First-principles data

- RbCsS in F-43m: HSE06+BSE electron–hole binding energy of the lowest direct excitonic state 0.818 eV, E_X (lowest bright state) 2.840 eV, 589 nm refractive index with excitonic contributions included 2.184
- ordered Zr0.5Ti0.5Cr2 in F-43m: r²SCAN calculated electronic band gap 0.00 eV
- Li3Ce2ScSe6 in C2/m: r²SCAN energy above the convex hull 18 meV/atom, cohesive energy 4.54 eV atom⁻¹, theoretical density 4.73 g/cm3
- BaCoNbO5 in C2/c: r2SCAN+U average Bader volume per Ba atom 23.2 Å³, average Bader volume per Co atom 10.2 Å³, average Bader volume per Nb atom 9.0 Å³, average Bader volume per O atom 14.6 Å³